Computed values

Calculations on Sr₃Ca₅Zn₂ intermetallic [P4/mbm] with DFT-r2SCAN yield a field gradient Vzz (Zn) of 0.49 ×10²¹ V/m², a field gradient's asymmetry (Zn) of 0.71, a quadrupole coupling size (Zn) of 1.46 MHz and a highest NQR line (Zn) of 0.405 MHz.
With DFT-PBEsol, we obtain for NaAgF₂ (sodium silver fluoride) [P2₁/m] (+1% uniaxial strain parallel to [100]) (remark: doubtful) a mean electronic relative permittivity of 3.344 and a long-wavelength refractive index (mean over directions) of 1.829.
Calculations on PtGa₈O₈ (platinum gallium oxide) [Fm3̄m] with DFT-r2SCAN yield a bulk modulus of 171 GPa.
With HSE06 + SOC, we obtain for holes in Mg₂Sn₂AsP₃ [C2] a highest power factor over relaxation time (300 K) of 13 ×10¹⁰ W/(m K² s), a highest power factor over relaxation time (600 K) of 41 ×10¹⁰ W/(m K² s) and a highest power factor over relaxation time (900 K) of 68 ×10¹⁰ W/(m K² s).